Simulation summary

| compound | symmetry | system | functional | remark | result |
|---|---|---|---|---|---|
| CuK$_2$NbSe$_4$ | Fddd, no. 70 | electrons as charge carriers | r²SCAN + SOC | - | Seebeck coefficient at 300 K (doping 1e+18 per cm³) -611 μV/K; Seebeck coefficient at 300 K (doping 1e+19 per cm³) -413 μV/K; Seebeck coefficient at 300 K (doping 1e+20 per cm³) -219 μV/K; Seebeck coefficient at 300 K (doping 1e+21 per cm³) -63 μV/K |
| AgAlMg$_2$Se$_4$ | I$\bar{4}$2m, no. 121 | electrons as charge carriers | r²SCAN + SOC | - | Seebeck coefficient at 300 K (doping 1e+18 per cm³) -286 μV/K; Seebeck coefficient at 300 K (doping 1e+19 per cm³) -115 μV/K; Seebeck coefficient at 300 K (doping 1e+20 per cm³) -30 μV/K |
| Ag$_2$Ge$_2$Sr | I4/mmm, no. 139 | electrons as charge carriers | r²SCAN + SOC | The undoped crystal's own electrons and holes change the coefficient by 10 μV/K or more up to 10²¹ per cm³ at 300 K, up to 10²¹ at 600 K and up to 10²¹ at 900 K, and the second set's often at heavier doping and lower temperature too. Those values, of which some even have their sign reversed, hang on the overlap, and on giving electrons and holes the same relaxation time. r2SCAN can close a real gap | Seebeck coefficient at 300 K (doping 1e+18 per cm³) 2 μV/K; Seebeck coefficient at 300 K (doping 1e+19 per cm³) 2 μV/K; Seebeck coefficient at 300 K (doping 1e+20 per cm³) 2 μV/K; Seebeck coefficient at 300 K (doping 1e+21 per cm³) 1 μV/K |
| GeIn$_2$Te$_4$ | I$\bar{4}$, no. 82 | electrons as charge carriers | r²SCAN + SOC | The undoped crystal's own electrons and holes change the coefficient by 10 μV/K or more up to 10¹⁸ per cm³ at 600 K and up to 10¹⁹ at 900 K, and the second set's often at heavier doping and lower temperature too. Those values hang on the gap, and on giving electrons and holes the same relaxation time. r2SCAN usually makes a gap too narrow. HSE06 gives these bands a gap of 0.99 eV | Seebeck coefficient at 300 K (doping 1e+18 per cm³) -545 μV/K; Seebeck coefficient at 300 K (doping 1e+19 per cm³) -350 μV/K; Seebeck coefficient at 300 K (doping 1e+20 per cm³) -180 μV/K; Seebeck coefficient at 300 K (doping 1e+21 per cm³) -65 μV/K |
| Bi$_6$O$_{12}$W | R$\bar{3}$, no. 148 | electrons as charge carriers | HSE06 + SOC | - | Seebeck coefficient at 300 K (doping 1e+18 per cm³) -477 μV/K; Seebeck coefficient at 300 K (doping 1e+19 per cm³) -283 μV/K; Seebeck coefficient at 300 K (doping 1e+20 per cm³) -121 μV/K; Seebeck coefficient at 300 K (doping 1e+21 per cm³) -65 μV/K |
| GaInO$_3$ | R$\bar{3}$, no. 148 | p-type conduction | r²SCAN + SOC | - | Seebeck coefficient at 300 K (doping 1e+18 per cm³) 768 μV/K; Seebeck coefficient at 300 K (doping 1e+19 per cm³) 570 μV/K; Seebeck coefficient at 300 K (doping 1e+20 per cm³) 371 μV/K; Seebeck coefficient at 300 K (doping 1e+21 per cm³) 177 μV/K |
| thulium phosphate (TmPO$_4$) | I4$_1$/amd, no. 141 | electrons as charge carriers | r²SCAN + SOC | - | Seebeck coefficient at 300 K (doping 1e+18 per cm³) -567 μV/K; Seebeck coefficient at 300 K (doping 1e+19 per cm³) -378 μV/K; Seebeck coefficient at 300 K (doping 1e+20 per cm³) -227 μV/K; Seebeck coefficient at 300 K (doping 1e+21 per cm³) -96 μV/K |
| Rb$_2$S$_3$Si | C2/m, no. 12 | electrons as charge carriers | r²SCAN + SOC | - | Seebeck coefficient at 300 K (doping 1e+18 per cm³) -511 μV/K; Seebeck coefficient at 300 K (doping 1e+19 per cm³) -315 μV/K; Seebeck coefficient at 300 K (doping 1e+20 per cm³) -136 μV/K; Seebeck coefficient at 300 K (doping 1e+21 per cm³) -34 μV/K |
| IrSb2 | P21/c | electrons | HSE06 + SOC | - | Seebeck coefficient at 300 K (doping 1e+18 per cm³) -618 μV/K; Seebeck coefficient at 300 K (doping 1e+19 per cm³) -420 μV/K; Seebeck coefficient at 300 K (doping 1e+20 per cm³) -229 μV/K; Seebeck coefficient at 300 K (doping 1e+21 per cm³) -73 μV/K |
| Ca$_2$O$_{12}$Si$_4$Zr | P2$_1$/m, no. 11 | p-type conduction | HSE06 + SOC | - | Seebeck coefficient at 300 K (doping 1e+18 per cm³) 692 μV/K; Seebeck coefficient at 300 K (doping 1e+19 per cm³) 494 μV/K; Seebeck coefficient at 300 K (doping 1e+20 per cm³) 297 μV/K; Seebeck coefficient at 300 K (doping 1e+21 per cm³) 111 μV/K |
| PbC$_{12}$N$_4$H$_{10}$Cl$_2$ | P$\bar{1}$, no. 2 | electrons as charge carriers | r²SCAN + SOC | - | Seebeck coefficient at 300 K (doping 1e+18 per cm³) -638 μV/K; Seebeck coefficient at 300 K (doping 1e+19 per cm³) -440 μV/K; Seebeck coefficient at 300 K (doping 1e+20 per cm³) -244 μV/K; Seebeck coefficient at 300 K (doping 1e+21 per cm³) -65 μV/K |
| CaRhIn4 | Pmma | electrons | HSE06 + SOC | - | Seebeck coefficient at 300 K (doping 1e+18 per cm³) 1 μV/K; Seebeck coefficient at 300 K (doping 1e+19 per cm³) 1 μV/K; Seebeck coefficient at 300 K (doping 1e+20 per cm³) 1 μV/K; Seebeck coefficient at 300 K (doping 1e+21 per cm³) 2 μV/K |
| TcP3 | Pnma | holes | HSE06 + SOC | - | Seebeck coefficient at 300 K (doping 1e+18 per cm³) 544 μV/K; Seebeck coefficient at 300 K (doping 1e+19 per cm³) 348 μV/K; Seebeck coefficient at 300 K (doping 1e+20 per cm³) 169 μV/K; Seebeck coefficient at 300 K (doping 1e+21 per cm³) 61 μV/K |
| AgAsNa$_2$ | Cmcm, no. 63 | p-type conduction | HSE06 + SOC | - | Seebeck coefficient at 300 K (doping 1e+18 per cm³) 483 μV/K; Seebeck coefficient at 300 K (doping 1e+19 per cm³) 296 μV/K; Seebeck coefficient at 300 K (doping 1e+20 per cm³) 162 μV/K; Seebeck coefficient at 300 K (doping 1e+21 per cm³) 52 μV/K |
| AsInPt$_5$ | P4/mmm, no. 123 | p-type conduction | r²SCAN + SOC | The undoped crystal's own electrons and holes change the coefficient by 10 μV/K or more up to 10²⁰ per cm³ at 300 K, up to 10²¹ at 600 K and up to 10²¹ at 900 K, and the second set's often at heavier doping and lower temperature too. Those values, of which some even have their sign reversed, hang on the overlap, and on giving electrons and holes the same relaxation time. r2SCAN can close a real gap. HSE06 gives these bands no gap | Seebeck coefficient at 300 K (doping 1e+18 per cm³) -3 μV/K; Seebeck coefficient at 300 K (doping 1e+19 per cm³) -3 μV/K; Seebeck coefficient at 300 K (doping 1e+20 per cm³) -2 μV/K; Seebeck coefficient at 300 K (doping 1e+21 per cm³) 5 μV/K |
| MgAl2GeN4 | I-42m | holes | r²SCAN + SOC | - | Seebeck coefficient at 300 K (doping 1e+18 per cm³) 756 μV/K; Seebeck coefficient at 300 K (doping 1e+19 per cm³) 558 μV/K; Seebeck coefficient at 300 K (doping 1e+20 per cm³) 362 μV/K; Seebeck coefficient at 300 K (doping 1e+21 per cm³) 187 μV/K |